Simulation summary

At the AK13 level, GaAl4P2As3 (space group R3m) (+5.4% shear strain between [11-20] and [0001]) shows an electron band mass of 0.50 mₑ. According to r2SCAN+U+rVV10, sodium manganese bromide (Na₃MnBr₆) (space group C2/c) has an electron band mass of 3.20 mₑ. According to PBEsol, zirconium tin carbide (ZrSn₂C₃) (space group Imm2) has an electron band mass of 0.33 mₑ. According to r2SCAN, Na4Be3O5 (space group C2/c) has an electron band mass of 0.51 mₑ. At the r2SCAN level, strontium zirconium fluoride (SrZrF₆) (space group Fm3̄m) (remark: doubtful) shows an electron band mass of 3.52 mₑ. According to r2SCAN, Zr₂ON₂ (space group C2/m) has an electron band mass of 0.57 mₑ. According to r2SCAN+rVV10, potassium gold indium chloride (K₂AuInCl₆) (space group P1) has an electron band mass of 0.65 mₑ. At the r2SCAN+rVV10 level, BiSb₂GaSe₆ (space group Cm) shows an electron band mass of 0.30 mₑ. According to r2SCAN+rVV10, sodium thallium copper chloride (NaTlCuCl₆) (space group C2) has an electron band mass of 17.00 mₑ. At the r2SCAN level, strontium gold fluoride (SrAu₂F₈) (space group I422) shows an electron band mass of 3.50 mₑ. At the r2SCAN level, TbSO₅H (space group P2₁/c) shows an electron band mass of 3.40 mₑ. At the r2SCAN level, NaGaP (space group C2/m) shows an electron band mass of 0.23 mₑ. At the r2SCAN level, CsCmMo₂O₈ (space group Pccm) shows an electron band mass of 3.60 mₑ. According to AM05, Rb₂SiF₂Cl₄ (space group C2/m) has an electron band mass of 0.79 mₑ. At the r2SCAN level, strontium bismuth oxide (Sr₄BiO₇) (space group P2₁) shows an electron band mass of 9.30 mₑ. According to PBEsol, Zn₂HgMgTeSe₃ (space group Cm) has an electron band mass of 0.08 mₑ. At the r2SCAN level, hexagonal WO3 (space group P6/mmm) (+2.25% shear strain between [1-100] and [0001]) shows an electron band mass of 0.28 mₑ. Experiment gives unstrained WO3 (P21/c) an electron mass of 0.9 m_e (298 K, approximate value). According to PBEsol, ZrGeO₄ (space group Pmn2₁) has an electron band mass of 0.39 mₑ. According to PBEsol, YInV2O8 (space group I-4) (remark: doubtful) has an electron band mass of 2.04 mₑ. At the HSE03+SOC level, C₄H₅N₃Te (space group P1̄) (remark: doubtful) shows an electron band mass of 1.84 mₑ. At the mBJ level, ScYAs₂O₈ (space group I4̄m2) shows an electron band mass of 0.92 mₑ. According to LDA, TlPbI3 (space group I4/mcm) has an electron band mass of 0.17 mₑ. At the r2SCAN+rVV10 level, Ag2SnTeS2 (space group Imm2) shows an electron band mass of 0.10 mₑ. According to r2SCAN, Zn₃CdGeO₆ (space group R3m) (remark: doubtful: the gap is so narrow that the bands may be inverted) has an electron band mass of 0.11 mₑ.